Simulation summary

## TiRuIrAl (space group F-43m, #216)
HSE06 hybrid DFT results
formation energy from the elements: -1.27 eV/atom

## Au2Se (space group Pn-3m)
r2SCAN+rVV10 results
formation energy from the elements: 0.11 eV/atom

## Al4Sb2Te2Se (space group Cmc2_1, #36)
r2SCAN+rVV10 results
formation energy from the elements: -0.46 eV/atom

## ScNiPdIn (space group F-43m, #216)
optB88-vdW results
formation energy from the elements: -0.63 eV/atom

## In6WO12 (space group R-3, #148)
r2SCAN meta-GGA results
formation energy from the elements: -1.94 eV/atom

## Mn2Ni2PdCu (space group I4/mmm, #139), I4/mmm order with 56% unlike pairs
DFT (PBEsol) results
formation energy from the elements: 0.00 eV/atom

## Pd3S (space group Cmcm)
r2SCAN meta-GGA results
formation energy from the elements: -0.27 eV/atom

## Ba7Ta3O15 (space group P1)
r2SCAN meta-GGA results
formation energy from the elements: -3.13 eV/atom

## PbSn4SeTe4 (space group I4mm)
optB88-vdW results
formation energy from the elements: -0.36 eV/atom

## K2PbBr6 (space group P2_1/c, #14)
r2SCAN+rVV10 results
formation energy from the elements: -1.22 eV/atom

## AgNbSe3 (space group Cmcm, #63)
SG4 results
remark: doubtful: it includes the strain energy of another functional's geometry
formation energy from the elements: -0.57 eV/atom

## Fe3In3Sn4 (space group Im-3m)
r2SCAN meta-GGA results
formation energy from the elements: 0.15 eV/atom

## Rb2AmP4O12 (space group I-4, #82)
r2SCAN meta-GGA results
formation energy from the elements: -2.53 eV/atom

## Na3MoO4Cl (space group P4/nmm, #129)
revPBE results
formation energy from the elements: -1.97 eV/atom

## triclinic cobalt metavanadate
r2SCAN+U results
formation energy from the elements: -2.12 eV/atom

## YCuPO (space group P4/nmm, #129)
r2SCAN meta-GGA results
formation energy from the elements: -1.94 eV/atom

## Ag2HgSnS2Se2 (space group Fmm2)
HSE06 hybrid DFT results
formation energy from the elements: -0.33 eV/atom

## Ta4CuGa (space group I422, #97)
PET-OMat-S (machine-learned potential) results
formation energy from the elements: -0.08 eV/atom

## Sr3RhO6 (space group R-3, #148)
r2SCAN meta-GGA results
formation energy from the elements: -2.14 eV/atom

## Sc3CuIn3Si2 (space group P-62m)
PET-OMAD-S (machine-learned potential) results
formation energy from the elements: -0.49 eV/atom

## K2La5In2Te6 (space group P-3m1, #164)
r2SCAN+rVV10 results
formation energy from the elements: -1.57 eV/atom

## chromium diantimonide (CrSb2) (space group Pnnm, #58)
RPBE results
formation energy from the elements: 0.03 eV/atom

## C14 Laves phase ThTc2
r2SCAN meta-GGA results
formation energy from the elements: -0.13 eV/atom

## Rb2BeCdAs2 (space group P-4m2, #115)
PET-MAD-S 1.6 (machine-learned potential) results
formation energy from the elements: -0.38 eV/atom

## PNbO4 (space group Cmcm, #63)
DFT (PBEsol) results
formation energy from the elements: -2.10 eV/atom

## Tl2AgCuS2 (space group Ibam, #72)
r2SCAN+rVV10 results
formation energy from the elements: -0.29 eV/atom

## Li5Pd6Ge (space group Cmmm, #65)
r2SCAN meta-GGA results
formation energy from the elements: -0.51 eV/atom

## beta-mercuric chromate
HSE06+D3 results
formation energy from the elements: -1.04 eV/atom

## KRbAl2O4 (space group I-4, #82)
DFT (PBEsol) results
formation energy from the elements: -2.58 eV/atom

## cuprite (cuprous oxide)
r2SCAN meta-GGA results
formation energy from the elements: -0.49 eV/atom
experiment: formation enthalpy -171 kJ/mol (298 K)

## In3GeO6 (space group Cmc2_1, #36)
r2SCAN meta-GGA results
formation energy from the elements: -1.67 eV/atom

## Ba2LaReO6 (space group Fm-3m)
r2SCAN meta-GGA results
formation energy from the elements: -2.81 eV/atom